DFT results

r2SCAN+D3(BJ) run on CdHOBr [P63mc], +4.5% biaxial strain in the (0001) plane finished: static dielectric constant = 10.3
r2SCANh run on Bi2Ti2O7 [P21] finished: static dielectric constant = 66.1 [measured: Bi2Ti2O7 (Fd-3m): static permittivity 104]
DFT-PBEsol run on TlSbF6 [C2/m] finished: static dielectric constant = 7.6
r2SCAN and r2SCAN+rVV10 run on Cs2CeCl6 [P-3m1] finished: static dielectric constant = 6.5